Task: estimate the r2SCAN+rVV10 shifted to the HSE06 gap result for monoclinic RbKSiS<sub>3</sub> in No. 12.
Answer: direct absorption onset at α = 1 μm⁻¹ 4.43 eV, calculated absorption onset relative to the band gap 0.59 eV, direct absorption onset at α = 10 μm⁻¹ 4.97 eV, optical absorption coefficient for vertical transitions at a wavelength of 589 nm 0.00 per μm and maximum theoretical PV efficiency for a 0.5-micrometer-thick absorber (direct absorption only) 0.0 %

Task: estimate the r2SCAN+rVV10 shifted to the HSE06 gap result for monoclinic KPuSn<sub>2</sub>Br<sub>8</sub> in No. 10.
Answer: direct absorption onset at α = 1 μm⁻¹ 3.03 eV, calculated absorption onset relative to the band gap 0.30 eV, direct absorption onset at α = 10 μm⁻¹ 4.54 eV, optical absorption coefficient for vertical transitions at a wavelength of 589 nm 0.00 per μm and maximum theoretical PV efficiency for a 0.5-micrometer-thick absorber (direct absorption only) 2.8 %